Computed values

Li3Co2Ge2 in R-3m / r2SCAN meta-GGA / magnetic moment per formula unit 0.00 μB
tetragonal Fe$_{4}$Ga$_{3}$ in I4/mmm, No. 139 / MS-PBEl (remark: another spin order may be lower) / magnetic moment per formula unit 9.57 μB
cubic KMgAsO$_{3}$ in P2$_{1}$3, No. 198 / r2SCAN meta-GGA / magnetic moment per formula unit 0.00 μB
tetragonal UCuAs$_{2}$ in P4/nmm, No. 129 / DFT-LDA (remark: other calculations of this phase find no net moment) / magnetic moment per formula unit 2.05 μB
orthorhombic ScAsSe$_{2}$S in Pnma, No. 62 / r2SCAN+rVV10 / magnetic moment per formula unit 0.00 μB
tetragonal CaMn(SeO$_{4}$)$_{2}$ in I$\bar{4}$m2, No. 119 / r2SCAN+U / magnetic moment per formula unit 0.00 μB
tetragonal Y$_{5}$Pt$_{2}$Bi in I4/mcm, No. 140 / r2SCAN meta-GGA / magnetic moment per formula unit 0.00 μB
t-zirconia / r2SCAN+rVV10 / magnetic moment per formula unit 0.00 μB
monoclinic Hg$_{2}$Cd$_{2}$ZnSe$_{5}$ in C2, No. 5 / r2SCAN+rVV10 / magnetic moment per formula unit 0.00 μB
rhombohedral KSbTe$_{2}$ in R$\bar{3}$m, No. 166 / r2SCAN+rVV10 / magnetic moment per formula unit 0.00 μB
orthorhombic CaLa$_{2}$Ir$_{2}$ in Cmmm, No. 65 / r2SCAN+rVV10 / magnetic moment per formula unit 0.36 μB
FeCoSi2 in P21 / DFT-LDA / magnetic moment per formula unit 1.00 μB
Ti4Ta2PbC4Sb3 in P-3m1 / DFT (PBEsol) / magnetic moment per formula unit 0.00 μB
VPd3 in Pm-3m / SCAN+rVV10 (remark: other calculations of this phase find no net moment) / magnetic moment per formula unit 1.29 μB
tetragonal MgFePt$_{2}$ in P4/mmm, No. 123 / r2SCAN meta-GGA (remark: other calculations of this phase find no net moment) / magnetic moment per formula unit 3.77 μB
CsCl-type CoFe / DFT (PBEsol) / magnetic moment per formula unit 4.47 μB